Computed values

| Crystal | Symmetry | Functional | Remark | Formation energy [eV/atom] |
|---|---|---|---|---|
| LuZr2NbO8 | I-4, No. 82 | mBEEF | doubtful: it includes the strain energy of another functional's geometry | -3.6 |
| Nb3Ru2Mo4 | P-3m1 | MACE-MPA-0 (machine-learned potential) | - | 0.0 |
| In3AsP2 | Cc, No. 9 | r2SCAN+rVV10 | - | -0.4 |
| Zr6Si2P | P-62m, No. 189 | AM05 | - | -1.0 |